| formula | symmetry | method | real part of the relative permittivity at 633 nm | imaginary part of the dielectric function at 633 nm |
|---|---|---|---|---|
| Ni3La3Ge | C2/m | DFT (r2SCAN) | -3.8 | 20 |
| Y5AuSe4 | I4/m | DFT (r2SCAN) | -1.5 | 8.8 |
| AuPd3As8 | R-3 | DFT (r2SCAN) | 9.9 | 33 |
| RhNb3Ta4 | P4/mmm | DFT (r2SCAN) | -12 | 20 |
| Ni13Tb4C4 | Cmmm | DFT (r2SCAN) | -1.4 | 20 |
| Ag3Mg9Ca | C2/m | DFT (r2SCAN) | -17 | 12 |
| Ga2ZnBa2 | C2/m | DFT (r2SCAN) | 3.9 | 16 |
| Sn6Sr2Ba | P6/mmm | DFT (r2SCAN) | -8.9 | 21 |
| Zn4HfMg | P6/mmm | DFT (r2SCAN) | 7.2 | 22 |
| InRu4Zr3 | R-3m | DFT (r2SCAN) | 15 | 19 |
| Sr2Ni3PtSn4 | P-4m2 | DFT (r2SCAN) | -5.6 | 10 |
| Ga2Rh4FeMn | P4/mmm | DFT (r2SCAN) | 6.3 | 23 |
| RuTaZr2 | Imm2 | DFT (r2SCAN) | -0.30 | 31 |
| Al5Sr2Ba | P63/mmc | DFT (r2SCAN) | -2.2 | 21 |
| Ga2ZnRh4Co | P4/mmm | DFT (r2SCAN) | 1.9 | 26 |
| GaCe3Br3 | Pm-3m | r2SCAN+rVV10 | -0.51 | 8.0 |
| RhY4S3 | Cmmm | DFT (r2SCAN) | 5.6 | 5.2 |
| MgSc2 | Cmcm | DFT (r2SCAN) | -6.2 | 20 |
| AuNb8 | I4/mmm | DFT (r2SCAN) | -9.8 | 24 |
| Sc2Sb | I4/mmm | DFT (r2SCAN) | 5.5 | 8.2 |
| In3PtBa | P4/nmm | DFT (r2SCAN) | -6.3 | 19 |
| GaAg2MgSr | Imm2 | DFT (r2SCAN) | -14 | 11 |
| SnRhSm | P-62m | DFT (r2SCAN) | 9.1 | 20 |
| ZnCuPtRh | F-43m | DFT (r2SCAN) | -3.9 | 20 |
| B2 TiRh | Pm-3m | DFT (r2SCAN) | 6.2 | 11 |
| RuSnS | P21/c | DFT (r2SCAN) | 11 | 14 |
| Al3Zn9Mo2 | P-3m1 | DFT (r2SCAN) | 11 | 12 |
| LaRhGa4 | Pmma | DFT (r2SCAN) | 3.4 | 35 |
| Ga3AgY2 | P3m1 | DFT (r2SCAN) | 6.4 | 33 |
| IrRh | R-3m | DFT (r2SCAN) | -29 | 39 |
| In3Rh4Ta | P4/mmm | DFT (r2SCAN) | 2.5 | 18 |
| AlInLaCa | F-43m | DFT (r2SCAN) | -2.3 | 31 |